| compound | symmetry | theory | result |
|---|---|---|---|
| ScZr₃Pd₄Pt₈ | I4/mmm | r²SCAN | cell volume V (Z = 2) 515.2 Å³ |
| La₂Fe₇ | R-3m | r²SCAN | cell volume V (hexagonal axes) 890.5 Å³; number of atoms in the cell 54 |
| L11 PtCu | R-3m | MS2 | cell volume V (hexagonal axes, 6 atoms) 80.06 Å³; volume per atom 13.34 Å³ |
| rock-salt niobium(IV) carbide | Fm-3m | PET-MAD-S 1.6 (machine-learned potential) | cell volume V 91.13 Å³; number of atoms in the cell 8 |
| ZrCrP | Pnma | r²SCAN | cell volume V 184.6 Å³; number of formula units Z 4 |
| AgTlSnCl₅F | P1 | r²SCAN+rVV10+SOC | cell volume V (9 atoms) 231.0 Å³ |
| Pr3HfSb5 | P63/mcm | r²SCAN | cell volume V (Z = 2) 505.3 Å³ |
| Ti₃Hf₂C₂N₃ | Imm2 | PBE | cell volume V 216.3 Å³; number of atoms in the cell 20; volume per atom 10.81 Å³ |
| TaAl2 | Cmmm | PET-OMAD-S (machine-learned potential) | cell volume V (Z = 4) 189.7 Å³ |
| Hf2Zn2Sn | Cmmm | HSE03 | cell volume V 186.9 Å³; number of formula units Z 2; volume per atom 18.69 Å³ |
| B2 MgLa | Pm-3m | r²SCAN | cell volume V (Z = 1) 62.83 Å³ |
| calcium metatantalate (CaTa₂O₆) | Pnma | r²SCAN | cell volume V 446.4 Å³; number of atoms in the cell 36 |